DFT results

(1 0 1)-oriented ZnBeTe₂ surface (space group I-42d, #122), top layer a half layer of Te, then Zn, from the bulk band edges | r²SCAN+rVV10 | valence band maximum below the vacuum level: 5.86 eV
TlSiP (space group R3m) | PBEsol | mean atomic volume: 24.4 A^3/atom
RbSm₂CuSe₄ (space group Cmcm, #63) | r²SCAN+rVV10 | rms atomic displacement of rubidium per Cartesian direction at 0 K: 0.051 Å | rms atomic displacement of samarium per Cartesian direction at 0 K: 0.036 Å | rms atomic displacement of copper per Cartesian direction at 0 K: 0.052 Å | rms atomic displacement of selenium per Cartesian direction at 0 K: 0.043 Å
SrNiPdZn (space group R3m, #160) | r2SCAN | ε_2 at 3 eV excluding the intraband (Drude) term: 6.9 | ε_2 at 5 eV excluding the intraband (Drude) term: 2.9
Mg₆BeSe₃Te₄ (space group R3m, #160) | r²SCAN-L | conduction-band effective mass: 0.22 m_e
La2AcPuO8 (space group P2/m) | r2SCAN | nearest-neighbour Pu–O distance: 1.94 Å | nearest-neighbour La–O distance: 2.35 Å | nearest-neighbour Ac–O distance: 2.47 Å
MgIn₂Te₂Se₂ (space group C2, #5) | r²SCAN+rVV10 | bulk modulus divided by modulus of rigidity: 2.00 | longitudinal sound velocity: 3.17 km/s | transverse sound velocity: 1.74 km/s | average sound velocity: 1.94 km/s | θ_D: 182 K | minimum lattice thermal conductivity κ_min: 0.37 W/m·K
LaAu₂ZnSi (space group I-4m2, #119) | r2SCAN | 3d-projected electron count per Zn site in the occupied bands: 10 | occupied Zn 3d band centre relative to E_F: -7.71 eV | 3p-projected electron count per Si site in the occupied bands: 3.2 | occupied Si 3p band centre relative to E_F: -3.49 eV
C₁₀H₇N₃O (space group P-1, #2) | r2SCAN | r2SCAN E_g w/o SOC: 2.53 eV
Sr₂MgTe₃ (space group P-3m1, #164) | AM05 | calculated band gap: 1.72 eV
Fe13Si2 (space group P-1) | r2SCAN | energy width of the hyperbolic regime: 0.00 eV | C* value in CIELAB colour space: 4 | L* value: 78.2 | red–green coordinate a*: 1 | b* color value (+ yellow, − blue): 4 | lowest principal plasma energy: 4.12 eV
Mg₆MnS₈ (space group Fm-3m, #225) | r2SCAN | electron DOS effective mass: 0.80 m_e | CB effective density of states at room temperature: 1.8e+19 per cm³ | separation between the lowest conduction band and the next one of the same spin: 0.39 eV | hole effective mass m_p*: 1.4 m_e | hole DOS effective mass: 5.1 m_e | effective density of states in the valence band at room temperature: 2.8e+20 per cm³
Ba2LaNbO6 (space group C2/m), Nb vacancy | r²SCAN with HSE06 band edges | no. of unpaired e⁻ (charge +3): 0.00 | no. of unpaired e⁻ (charge +2): 1 | no. of unpaired e⁻ (charge +1): 0.00 | no. of unpaired e⁻ (charge -1): 0.00 | no. of unpaired e⁻ (charge -3): 0.00
MgPdSi (space group P2₁/c, #14) | r2SCAN (remark: metallic, and in good metals electrons carry most of the heat) | bulk modulus divided by modulus of rigidity: 2.87 | longitudinal sound velocity: 5.28 km/s | transverse sound velocity: 2.58 km/s | average sound velocity: 2.89 km/s | θ_D: 339 K | minimum lattice thermal conductivity κ_min: 0.90 W/m·K
PNbO₄ (space group C2/c, #15) | PBEsol | E_f: -2.13 eV per atom
Mg2In3Sn2 (space group P-1) | r2SCAN | C11: 54.8 GPa | C12: 41.2 GPa | C13: 42.6 GPa | C22: 60.2 GPa | C23: 37.5 GPa | C33: 56.7 GPa
Nb₃V₃Ir₂ (space group Pmm2, #25) | r2SCAN | E_f: -0.45 eV per atom
(1 0 1)-oriented Ta₄CoSi surface (space group P4/mcc, #124), 7.7 Å thick film | PBEsol | vacuum work function: 4.34 eV
orthorhombic MnAl₆ | r2SCAN | rms atomic displacement of manganese per Cartesian direction at 0 K: 0.038 Å | rms atomic displacement of aluminum per Cartesian direction at 0 K: 0.055 Å
Ti8O13 (space group R-3) | HSE06 | maximum local moment m_max: 0.65 μB | magnetization: 0.28 T
β-cupric selenide | r²SCAN+rVV10 | 3d-projected electron count per Cu site in the occupied bands: 9.7 | occupied Cu 3d band centre relative to E_F: -2.45 eV | 4p-projected electron count per Se site in the occupied bands: 4.6 | occupied Se 4p band centre relative to E_F: -3.70 eV
Pd₄Ag (space group R-3m, #166) | r2SCAN | rigidity modulus: 50.8 GPa | modulus of elasticity in tension: 138 GPa | Poisson's coefficient ν: 0.36 | calculated density: 11.5 g/cm3 | incompressibility K: 165 GPa | universal elastic anisotropy index: 0.91
K₂NpF₈ (space group I4/mmm, #139) | r²SCAN+U | E above hull: 25 meV atom⁻¹ | calculated density: 3.65 g/cm3
CaTiIrGa (space group F-43m, #216) | r²SCAN0 | calculated min. direct gap: 2.908 eV
C₂₆H₃₀O₁₉ (space group C2, #5) | r²SCAN+rVV10 | E above hull: 209 meV atom⁻¹ | crystal binding energy relative to isolated atoms: 4.87 eV per atom | calculated density: 1.71 g/cm3
BiSb (space group P63mc) | r²SCAN+rVV10 | total magnetic moment per atom: 0.00 μB per atom
AgCu2Al4 (space group R-3m), on the lattice of AgCu2Sn4 | r2SCAN | avg. NN distance r_NN: 2.625 Å | Al-site bond distance averaged over the first neighbor shell: 2.709 Å
GeAs₂O₄ (space group P2₁/c, #14), V_O, Wyckoff position 4e at (0.46, 0.11, 0.75) | r²SCAN with HSE06 band edges (remark: further charges may be stable) | (+2/0) charge transition level above the VBM: 0.95 eV | (+2/0) charge transition level below the CBM: 3.03 eV
Mn6Si (space group R-3m) | LDA | near-Fermi-level density of states (DOS, window half-width ≈ 0.2 eV): 1.534 states/eV per atom | degree of spin polarisation around E_F: 46.66 % | largest on-site spin moment: 1.358 μB
Cs(Cl2)(NO3)2 (space group P-1) | r2SCAN | E_f: -0.51 eV per atom
CsCuAmS3 (space group Cmcm) | r²SCAN+rVV10 | Cu NQCC (absolute value): 3.01 MHz | highest pure quadrupole resonance frequency of copper: 1.60 MHz
Sr₂Mg₂As₃ (space group C2/m, #12) | r²SCAN+rVV10 | closest As–As contact distance: 2.51 Å | nearest-neighbour Mg–As distance: 2.60 Å | nearest-neighbour Sr–As distance: 3.13 Å